DFT results

cubic SiC₂N₄(111)/α-B₆O(0001) heterostructure
functional: r2SCAN+rVV10 with HSE06 band edges
valence band offset ΔEv (positive if lower in B₆O): 0.39 eV
conduction band offset ΔEc (positive if lower in B₆O): 3.14 eV

orthorhombic ZnSb(100)/monoclinic Bi₂O₃(10-1) heterostructure
functional: r2SCAN+rVV10 with HSE06 band edges
valence band offset ΔEv (positive if lower in Bi₂O₃): 1.74 eV

Fm-3m PbF2(110) on Pn-3m Cu2O(110)
functional: r2SCAN+rVV10 with HSE06 band edges
valence band offset ΔEv (positive if lower in Cu₂O): -2.44 eV
conduction band offset ΔEc (positive if lower in Cu₂O): 1.03 eV

P-421m AgYTe2(001) on P3121 GeO2(10-11)
functional: r2SCAN+rVV10 with HSE06 band edges
valence band offset ΔEv (positive if lower in GeO₂): 3.87 eV

orthorhombic GeF₂(011)/cubic Xe(110) heterostructure
functional: r2SCAN+rVV10 with HSE06 band edges
valence band offset ΔEv (positive if lower in Xe): 0.61 eV
conduction band offset ΔEc (positive if lower in Xe): -1.21 eV

cubic Cs₂PbCl₆(110)/pyrochlore Lu₂Sn₂O₇(110) heterostructure
functional: r2SCAN+rVV10 with HSE06 band edges
valence band offset ΔEv (positive if lower in Lu₂Sn₂O₇): -1.25 eV
conduction band offset ΔEc (positive if lower in Lu₂Sn₂O₇): -3.27 eV

antiferroelectric PbZrO₃(001)/cubic NaBr(100) heterostructure
functional: r2SCAN+rVV10 with HSE06 band edges
valence band offset ΔEv (positive if lower in NaBr): 0.0858 eV
conduction band offset ΔEc (positive if lower in NaBr): -1.72 eV

rhombohedral NaHF₂(01-12)/trigonal SiO₂(01-11) heterostructure
functional: r2SCAN+rVV10 with HSE06 band edges
valence band offset ΔEv (positive if lower in SiO₂): -0.745 eV
conduction band offset ΔEc (positive if lower in SiO₂): 0.802 eV